Simulation summary

When delta-GeS2 (#142) is calculated with r2SCAN+rVV10, the net moment is 0.00 μB/atom.